First-principles data

Formula; Space group; System; Method; Remark; Result
Na₄LiBi₅; P4/mmm; -; r²SCAN+rVV10; -; "Re ε_r at 633 nm wavelength -12; imaginary permittivity ε″ at 633 nm 1.3"
CuC₂N₂S₂; P-1; -; r²SCAN+D3(BJ); not the ground state; lowest zone-centre optic mode frequency (negative when imaginary) 64.96 cm^-1
CeRhAs; Pnma; -; LDA; -; magnetic moment per atom 0.00 μB per atom
Zn₂SeS; R3m; -; r²SCAN; -; "Frohlich parameter (hole) 0.90; electron Fröhlich coupling constant 0.47"
CuGeAsSe; R3m; -; r²SCAN; may be too low, without LO-TO splitting; phonon cutoff frequency 295 cm^-1
Ca₂LaYAg₂Te₆; C2/m; -; MACE-MPA-0 (machine-learned potential); -; "G_VRH 15.17 GPa; E_VRH 39.61 GPa; frequency of the highest optical mode at Γ in the computed cell 150.4 cm^-1; mixing enthalpy with respect to Cmcm CaLaAgTe₃ and Cmcm CaYAgTe₃ 1.073 meV atom⁻¹; Poisson's ratio (Hill) 0.306; polycrystalline P-wave velocity 3.064 km s⁻¹"
triiron aluminide/a-HfO₂ interface; -; -; r²SCAN; "a learned potential made the glass; this method failed a lab check: effective work function on HfO₂"; effective gate work function φ_m,eff 3.84 eV
Rb4Ag2BiAs; Amm2; -; r²SCAN+rVV10; -; "mean atoms-in-molecules (AIM) basin volume for Rb 30.8 Å^3; mean atoms-in-molecules (AIM) basin volume for Ag 33.0 Å^3; mean atoms-in-molecules (AIM) basin volume for Bi 51.8 Å^3; mean atoms-in-molecules (AIM) basin volume for As 41.5 Å^3"
NaScPb₂O₆; R3; -; MACE-MPA-0 (machine-learned potential); -; bulk modulus K 95 GPa
Sr₃TiAl₂O₉; P-3m1; -; GGA-PBEsol; -; "elastic constant C33 303.6 GPa; elastic constant C44 97.68 GPa; Poisson's ratio (Hill) 0.255; polycrystalline P-wave velocity 7.721 km s⁻¹; shear sound speed (polycrystalline) 4.426 km s⁻¹; θ_D from the mean sound velocity 654.8 K"
aeschynite-type YCrWO₆; -; absolute temperature 600 K; r²SCAN+U; -; "lattice heat conductivity 4.1 W m⁻¹ K⁻¹; isotopically pure lattice thermal conductivity 4.2 W m⁻¹ K⁻¹; κ_L at 100 nm grain size 3.2 W m⁻¹ K⁻¹; phonon thermal diffusivity D_ph 1.2 mm²/s; isochoric volumetric heat capacity 3.31 MJ/(m³ K); anharmonic linewidth/frequency (heat-capacity-weighted, %) 2.8"
LiLa2FeO6; R-3; Cd substituting for Fe, 1 in 4; DD-r²SCANH; not the ground state; "theoretical widest band gap in the vicinity of the Fermi level 0.995 eV; theoretical E_LUMO − E_HOMO 0.000 eV; total spin moment per cell 10 μ_B; largest single-site spin moment (m_max) 2.677 μ_B"
RbLiCdCl₄; P2₁/m; -; r²SCAN+rVV10; -; "m*_h,b 0.75 m0; valence-band hole effective mass at an angle of 2° to a 5.0 m0; hole eff. mass (2° from ab-plane normal) 32 m0"
Zr₂Pd₂GaBi; I-42d; absolute temperature 600 K; r²SCAN; -; "median free path ℓ of the phonons that carry heat 42 nm; median phonon group velocity (heat-carrying modes) 2.3 km s⁻¹; median relaxation time τ of the heat carriers 13 ps"
TlCaCrF₆; Imma; -; r²SCAN+U; -; "main component V_zz of the EFG tensor at Tl 3.49 ×10²¹ V/m²; EFG asymmetry (Tl) 0.35; main component V_zz of the EFG tensor at Ca 4.71 ×10²¹ V/m²; EFG asymmetry (Ca) 0.95; magnitude of e²qQ/h at the Ca site 4.65 MHz; highest nuclear quadrupole resonance frequency of calcium 0.898 MHz"
Ag₂CdSiTe₄; I-42m; -; r²SCAN; -; cell volume per atom 31.6 A^3/atom
PbReO₄I; Pmn2₁; -; r²SCAN; -; "m_e* along c 2.5 m0; electron effective mass m_e* along the a direction 2.8 m0; electron effective mass along b 3.5 m0"
Ga2AlN2As; P3m1; at 2 GPa; r²SCAN; -; lowest zone-centre optic mode frequency (negative when imaginary) 45.57 cm^-1
Fm-3m Au(111) on Pnna SnWO4(010); -; -; r²SCAN+rVV10; this method failed a lab check: work of separation; W_sep 0.718 J/m^2
Mo4Co2C; Fd-3m; -; r²SCAN; -; "net magnetization 0.24 T; spin polarization ratio at the Fermi level 35 %"
orthorhombic Y₃Ge₄(001) deposited on cubic HfRu(110); -; -; r²SCAN+rVV10; -; "W_sep 2.99 J/m^2; shortest nearest-neighbour distance across the interface 2.55 Å; junction contact potential -0.472 eV"
CdPb₂As₂; R-3m; constrained to the CdSn₂As₂ lattice; LDA; -; lowest zone-centre optic mode frequency (negative when imaginary) 56.72 cm^-1
C₁₄H₁₄Cl₂CuN₂O₂; P-1; -; r²SCAN+rVV10; -; bulk modulus K 14 GPa
palmierite-type Ba₃Nb₂O₈; R-3m; -; HSE12s; -; theoretical electronic band gap 6.39 eV